Simulation summary

Crystal; Symmetry; Functional; Net moment per formula unit [μB]
Sc4Si2N; Pbam, orthorhombic; PBEsol; 0.00